HSE06+SOC run on monoclinic AsGa3S3 (#8) finished: intrinsic electrical conductivity in the most conductive direction divided by the relaxation time at 900 K = 0.00020 ×10¹⁸ per Ω m s, intrinsic conductivity per relaxation time σ/τ at 900 K along the second most conductive axis = 0.00010 ×10¹⁸ per Ω m s, σ3/τ (undoped, 900 K) = 4e-05 ×10¹⁸ per Ω m s
r2SCAN+SOC run on orthorhombic iridium selenide (IrSe2) (#62) (remark: The undoped crystal's own electrons and holes change the coefficient by 10 μV/K or more up to 10²¹ per cm³ at 300 K, up to 10²¹ at 600 K and up to 10²¹ at 900 K, and the second set's often at heavier doping and lower temperature too. Those values hang on the overlap, and on giving electrons and holes the same relaxation time. r2SCAN can close a real gap. HSE06 gives these bands no gap) finished: undoped conductivity σ divided by scattering time τ at 300 K = 60 ×10¹⁸ per Ω m s, undoped conductivity σ divided by scattering time τ at 600 K = 69 ×10¹⁸ per Ω m s, undoped conductivity σ divided by scattering time τ at 900 K = 77 ×10¹⁸ per Ω m s
r2SCAN+SOC run on tetragonal magnesium gallium tin nitride (MgGa2SnN4) (#121) finished: undoped conductivity σ divided by scattering time τ at 900 K = 0.00035 ×10¹⁸ per Ω m s
HSE06+SOC run on rhombohedral rhodium indium lead sulfide (Rh3InPbS2) (#166) finished: undoped conductivity σ divided by scattering time τ at 300 K = 66 ×10¹⁸ per Ω m s, undoped conductivity σ divided by scattering time τ at 600 K = 68 ×10¹⁸ per Ω m s, undoped conductivity σ divided by scattering time τ at 900 K = 72 ×10¹⁸ per Ω m s
HSE06+SOC run on tetragonal barium indium oxide (Ba2In2O5) (#123) finished: undoped conductivity σ divided by scattering time τ at 900 K = 0.00097 ×10¹⁸ per Ω m s
HSE06+SOC run on tetragonal zinc indium gallium telluride (ZnInGaTe4) (#82) finished: undoped conductivity σ divided by scattering time τ at 900 K = 0.00034 ×10¹⁸ per Ω m s
HSE06+SOC run on In2SiTe (I-42d) finished: relaxation-time-normalized electrical conductivity of the undoped crystal parallel to the a axis at 600 K = 0.00017 ×10¹⁸ per Ω m s, relaxation-time-normalized electrical conductivity of the undoped crystal parallel to the a axis at 900 K = 0.0086 ×10¹⁸ per Ω m s, σc/τ (undoped, 600 K) = 0.00015 ×10¹⁸ per Ω m s, σc/τ (undoped, 900 K) = 0.0077 ×10¹⁸ per Ω m s
HSE06+SOC run on trigonal Hf2N2S (#164) finished: relaxation-time-normalized electrical conductivity of the undoped crystal parallel to the a axis at 900 K = 8.2e-05 ×10¹⁸ per Ω m s, σc/τ (undoped, 900 K) = 7.6e-05 ×10¹⁸ per Ω m s